DFT-r2SCAN gives YPd3Sn2 (space group P63/mmc) a shear modulus of 38.3 GPa, a Young's modulus of 104 GPa, a Poisson ratio of 0.35, a density of 9.25 g/cm³, a hydrostatic bulk modulus of 116 GPa and a universal anisotropy index of 0.12.
DFT-r2SCAN gives PuPt₂In₇ (space group I4/mmm, No. 139) a shear modulus of 32.5 GPa, a Young's modulus of 85.0 GPa, a Poisson ratio of 0.31, a density of 10.1 g/cm³, a hydrostatic bulk modulus of 74.3 GPa and a universal anisotropy index of 0.19.
DFT-r2SCAN gives TiWMn₂ (space group Fm3̄m, No. 225) a shear modulus of 134 GPa, a Young's modulus of 343 GPa, a Poisson ratio of 0.28, a density of 10.9 g/cm³, a hydrostatic bulk modulus of 259 GPa and a universal anisotropy index of 0.45.
DFT-r2SCAN predicts that Sr₆Ag₅Zn (space group Cmmm, No. 65) has a shear modulus of 15.2 GPa, a Young's modulus of 39.1 GPa, a Poisson ratio of 0.29, a density of 5.29 g/cm³, a hydrostatic bulk modulus of 30.9 GPa and a universal anisotropy index of 0.05.
DFT-r2SCAN gives Cu3Mo2O9 (space group Pnma) a shear modulus of 29.5 GPa, a Young's modulus of 75.3 GPa, a Poisson ratio of 0.28, a density of 4.51 g/cm³, a hydrostatic bulk modulus of 47.5 GPa and a universal anisotropy index of 1.3.
r2SCAN+rVV10 gives La₃MgGaSe₇ (space group P6₃, No. 173) a shear modulus of 25.9 GPa, a Young's modulus of 66.7 GPa, a Poisson ratio of 0.29, a density of 5.71 g/cm³, a hydrostatic bulk modulus of 51.8 GPa and a universal anisotropy index of 1.0.
DFT-r2SCAN predicts that CaCuAl3 (space group I4mm) has a shear modulus of 42.6 GPa, a Young's modulus of 107 GPa, a Poisson ratio of 0.26, a density of 3.24 g/cm³, a hydrostatic bulk modulus of 73.7 GPa and a universal anisotropy index of 0.46.
DFT-r2SCAN predicts that La₄SbTe₇ (space group P4̄m2, No. 115) has a shear modulus of 29 GPa and a Young's modulus of 75 GPa.
r2SCAN+U gives monoclinic La₂Ti₂O₇ a shear modulus of 72 GPa and a Young's modulus of 185 GPa.
DFT-r2SCAN gives K₆SrBr₈ (space group Fm3̄m, No. 225) a shear modulus of 7 GPa and a Young's modulus of 19 GPa.
DFT-r2SCAN gives SrPtCuGa₅ (space group Imm2, No. 44) a shear modulus of 41.0 GPa, a Young's modulus of 105 GPa, a Poisson ratio of 0.28, a density of 7.87 g/cm³, a hydrostatic bulk modulus of 80.0 GPa and a universal anisotropy index of 0.19.
r2SCAN+rVV10 predicts that Al₂SnCl₈ (space group C2/c, No. 15) has a shear modulus of 5 GPa and a Young's modulus of 14 GPa.
r2SCAN+U gives Co2As2O7 (space group P-31m) a shear modulus of 44 GPa and a Young's modulus of 115 GPa.
DFT-r2SCAN gives Sr₂MgGa₇ (space group P4̄m2, No. 115) a shear modulus of 35.4 GPa, a Young's modulus of 87.2 GPa, a Poisson ratio of 0.23, a density of 5.33 g/cm³, a hydrostatic bulk modulus of 54.2 GPa and a universal anisotropy index of 0.17.
DFT-r2SCAN predicts that beta-Ba₃Ge₄ has a shear modulus of 19.2 GPa, a Young's modulus of 48.5 GPa, a Poisson ratio of 0.26, a density of 5.15 g/cm³, a hydrostatic bulk modulus of 33.8 GPa and a universal anisotropy index of 0.22.
r2SCAN+rVV10 predicts that TeSe (space group P2₁2₁2₁, No. 19) has a shear modulus of 4.6 GPa, a Young's modulus of 11.9 GPa, a Poisson ratio of 0.31, a density of 4.92 g/cm³, a hydrostatic bulk modulus of 9.7 GPa and a universal anisotropy index of 2.4.
r2SCAN+rVV10 predicts that C₁₂H₆Li₂O₄ (space group P2₁/c, No. 14) has a shear modulus of 15.1 GPa, a Young's modulus of 39.5 GPa, a Poisson ratio of 0.31, a density of 1.69 g/cm³, a hydrostatic bulk modulus of 20.0 GPa and a universal anisotropy index of 6.8.
DFT-r2SCAN predicts that RbNa₃Ta₂W₂O₁₂ (space group R3̄m, No. 166) has a shear modulus of 122 GPa and a Young's modulus of 308 GPa.
DFT-r2SCAN predicts that SrPd₂Al₂ (space group P4/nmm, No. 129) has a shear modulus of 24.1 GPa, a Young's modulus of 66.2 GPa, a Poisson ratio of 0.37, a density of 5.87 g/cm³, a hydrostatic bulk modulus of 85.8 GPa and a universal anisotropy index of 0.70.
DFT-r2SCAN predicts that La(SeO₄)F (space group C2/m, No. 12) has a shear modulus of 16.4 GPa, a Young's modulus of 44.9 GPa, a Poisson ratio of 0.37, a density of 4.18 g/cm³, a hydrostatic bulk modulus of 54.5 GPa and a universal anisotropy index of 7.9.
DFT-r2SCAN gives LaPtZn₂Al (space group Imm2, No. 44) a shear modulus of 27.0 GPa, a Young's modulus of 73.8 GPa, a Poisson ratio of 0.37, a density of 8.32 g/cm³, a hydrostatic bulk modulus of 93.0 GPa and a universal anisotropy index of 1.2.
DFT-r2SCAN gives GdVO4 (space group I41/amd) a shear modulus of 49 GPa and a Young's modulus of 130 GPa.
DFT-r2SCAN gives BaZnO₂ (space group P3₁21, No. 152) a shear modulus of 37 GPa and a Young's modulus of 97 GPa.
DFT-r2SCAN predicts that Ni₁₅Ti₄O₂₄ (space group P3̄m1, No. 164) has a shear modulus of 78 GPa and a Young's modulus of 208 GPa.
DFT-r2SCAN predicts that Pt3Ag2 (space group R-3m) has a shear modulus of 59.2 GPa, a Young's modulus of 161 GPa, a Poisson ratio of 0.36, a density of 16.8 g/cm³, a hydrostatic bulk modulus of 194 GPa and a universal anisotropy index of 1.8.
r2SCAN+rVV10 gives B₃N₃H₃F₃ (space group R3̄c, No. 167) a shear modulus of 7.6 GPa, a Young's modulus of 20.0 GPa, a Poisson ratio of 0.31, a density of 1.87 g/cm³, a hydrostatic bulk modulus of 16.2 GPa and a universal anisotropy index of 1.4.
r2SCAN+U predicts that CaVP2O7 (space group P-1) has a shear modulus of 49 GPa and a Young's modulus of 122 GPa.
r2SCAN+rVV10 predicts that CdPtO₂(OH)₂ (space group C2/c, No. 15) has a shear modulus of 29 GPa and a Young's modulus of 79 GPa.
DFT-r2SCAN predicts that ScO (space group R3̄m, No. 166) has a shear modulus of 63.9 GPa, a Young's modulus of 166 GPa, a Poisson ratio of 0.30, a density of 3.56 g/cm³, a hydrostatic bulk modulus of 135 GPa and a universal anisotropy index of 0.36.
r2SCAN+rVV10 predicts that wurtzite-derived Zn₃MoN₄ has a shear modulus of 63 GPa and a Young's modulus of 168 GPa.
DFT-r2SCAN gives BaZr₂GeO (space group P4/nmm, No. 129) a shear modulus of 42 GPa and a Young's modulus of 109 GPa.
DFT-r2SCAN gives ZrTaB4 (space group P6/mmm) a shear modulus of 230 GPa, a Young's modulus of 541 GPa, a Poisson ratio of 0.18, a density of 9.05 g/cm³, a hydrostatic bulk modulus of 277 GPa and a universal anisotropy index of 0.19.